Formula; Space group; System; Theory; Remark; Result
Ba2Pt6ZnGe; C2/m, monoclinic; -; DFT-r2SCAN; -; "C44 36.2 GPa; C55 30.2 GPa; C66 48.9 GPa; C15 -5.2 GPa; C25 -14.1 GPa; C35 -3.1 GPa"
MoWAl; I4mm, tetragonal; -; DFT-r2SCAN; -; "mean density of states in a window of roughly ±0.2 eV centred on EF 0.738 states/eV per atom; average vF 3.697 10⁵ m/s; Drude ħω_p (rms average over x, y and z) 4.972 eV; Drude ħω_p (ab-plane component) 4.463 eV; Drude ħω_p (c-axis component) 5.858 eV; orientationally averaged ρλ figure of merit 9.297 10⁻¹⁶ Ω m²"
Ba2TaN3; C2/c, monoclinic; for T = 600 K; DFT-r2SCAN; -; "lattice thermal conductivity along the a axis within a single 100 nm grain 1.3 W/(m·K); grain-interior phonon thermal conductivity parallel to b at 100 nm grain size 0.85 W/(m·K); lattice thermal conductivity along the c axis within a single 100 nm grain 0.93 W/(m·K)"
Mg4Ti2Ta3N9; P-3m1; -; DFT-r2SCAN; -; average volume per atom 10 Å³/atom
SnGeTeSe; P6_3mc, hexagonal; -; DFT-r2SCAN; -; ΔEf -0.2 eV per atom
wurtzite beryllium monoxide; P6_3mc, hexagonal; lithium–vacancy complex (Li_Be–V_O); DFT-HSE06; Li_Be–v_O(-3) is lower with its parts further apart; Eb (isolated defects minus complex) for (Li_Be–V_O)′′′ from Li_Be′ + V_O′′ -1.01 eV
Ag5Ga4; Immm, orthorhombic; -; DFT-r2SCAN; -; "reflectance at 450 nm 77 %; reflectance at 550 nm 80 %; reflectance at 633 nm 82 %; reflectance at 650 nm 82 %"
normal spinel Mg2SnO4; Fd-3m; -; DD-r2SCANH with spin-orbit coupling; -; DD-r²SCANH direct–fundamental gap difference Eg,dir − Eg 0.00 eV
C6H4AgN5(011) surface; P-1, triclinic; H-terminated, with CH, CH, C and CN beneath; r2SCAN+rVV10; -; shift of the outer H atoms toward the vacuum, relative to the slab midplane 0.07 Å
alpha-antimony dioxide; -; for T = 300 K; DFT-r2SCAN; -; "lattice heat conductivity 5.7 W/(m·K); lattice thermal conductivity without isotope scattering 5.8 W/(m·K); lattice thermal conductivity including grain-boundary scattering (100 nm grains) 3.8 W/(m·K); thermal diffusivity of the lattice 2.4 mm²/s; CV 2.42 MJ/(m³ K); heat-capacity-weighted relative anharmonic linewidth (% of phonon frequency) 1.6"
Ni0.5Mo1.5B; I4/mcm, tetragonal; disordered solid solution; DFT-r2SCAN; -; average volume per atom 11 Å³/atom
CuGaHfSe3; Cmcm, orthorhombic; -; DFT-r2SCAN; -; "principal component of the electric field gradient at the gallium site 1.28 ×10²¹ V/m²; η of the EFG at Ga 0.05; Ga quadrupolar coupling constant CQ (absolute value) 5.28 MHz; Ga NQR frequency ν_NQR (highest line) 2.64 MHz; principal component of the electric field gradient at the copper site -0.65 ×10²¹ V/m²; η of the EFG at Cu 0.23"